r2SCAN with HSE06 band edges run on Ca2 Ge1 N4 Si1 (I-4), vanadium dopant on a Ge site, equilibrated with the crystal's decomposition phases finished: formation energy with the Fermi level at midgap = 1.46 eV
r2SCAN+rVV10 run on K3IrCl6 (P21/c) finished: atomic volume = 25.7 Å^3/atom
r2SCAN run on YSc4O (Cmcm) finished: K_0 = 67 GPa
r2SCAN+rVV10 run on Mo2Se3S (P3m1) finished: average on-site force constant of Mo = 368 N/m, average on-site force constant of Se = 193 N/m, average on-site force constant of S = 192 N/m